r2SCAN+rVV10 gives BaLa3Te4 (space group #65) a real part of the dielectric constant at a wavelength of 633 nm of 0.58 and an imaginary relative permittivity (2nk) at 633 nm of 2.9.

r2SCAN+rVV10 gives La4GeAsI2 (space group #10) a real part of the dielectric constant at a wavelength of 633 nm of 4.3 and an imaginary relative permittivity (2nk) at 633 nm of 4.2.

DFT (r2SCAN) gives TaVCo2 (space group #123) a real part of the dielectric constant at a wavelength of 633 nm of 13 and an imaginary relative permittivity (2nk) at 633 nm of 22.

r2SCAN+rVV10 gives RaAs3 (space group #12) a real part of the dielectric constant at a wavelength of 633 nm of 14 and an imaginary relative permittivity (2nk) at 633 nm of 6.0.

DFT (r2SCAN) gives Zr3Pd2PtGa3 (space group #174) a real part of the dielectric constant at a wavelength of 633 nm of 7.9 and an imaginary relative permittivity (2nk) at 633 nm of 28.

DFT (r2SCAN) predicts that Zr6FeGe2 (space group #189) has a real part of the dielectric constant at a wavelength of 633 nm of -0.16 and an imaginary relative permittivity (2nk) at 633 nm of 20.

DFT (r2SCAN) gives TaNb4Cu4Si4 (space group I4/m) a real part of the dielectric constant at a wavelength of 633 nm of 3.5 and an imaginary relative permittivity (2nk) at 633 nm of 21.

DFT (r2SCAN) predicts that Ir2GeSi (space group P21/c) has a real part of the dielectric constant at a wavelength of 633 nm of 12 and an imaginary relative permittivity (2nk) at 633 nm of 9.1.

DFT (r2SCAN) gives Hf3CoCu2Al3 (space group #189) a real part of the dielectric constant at a wavelength of 633 nm of -0.34 and an imaginary relative permittivity (2nk) at 633 nm of 22.

r2SCAN+rVV10 predicts that La6SiSb2S3 (space group #12) has a real part of the dielectric constant at a wavelength of 633 nm of 6.5 and an imaginary relative permittivity (2nk) at 633 nm of 6.2.

DFT (r2SCAN) predicts that Y4P3Te (space group #194) has a real part of the dielectric constant at a wavelength of 633 nm of 9.6 and an imaginary relative permittivity (2nk) at 633 nm of 5.2.

DFT (r2SCAN) predicts that Sr2Rh5Bi4 (space group #69) has a real part of the dielectric constant at a wavelength of 633 nm of 0.53 and an imaginary relative permittivity (2nk) at 633 nm of 15.

DFT (r2SCAN) gives Cu6InGe (space group #25) a real part of the dielectric constant at a wavelength of 633 nm of -5.7 and an imaginary relative permittivity (2nk) at 633 nm of 8.1.

DFT (r2SCAN) gives YSc2MgCu4 (space group R-3m) a real part of the dielectric constant at a wavelength of 633 nm of -5.2 and an imaginary relative permittivity (2nk) at 633 nm of 10.

DFT (r2SCAN) gives Nb2Ni4Zn3 (space group #164) a real part of the dielectric constant at a wavelength of 633 nm of 7.6 and an imaginary relative permittivity (2nk) at 633 nm of 26.

r2SCAN+rVV10 gives Sb8Te9 (space group #166) a real part of the dielectric constant at a wavelength of 633 nm of -5.7 and an imaginary relative permittivity (2nk) at 633 nm of 59.